First-principles data

Crystal, Space group, Method, n(E ⊥ c) at 589 nm, Refractive index along the c axis at 589 nm
Na4Zr3S8, R-3m, r2SCAN shifted to the HSE06 gap, 3.01, 2.41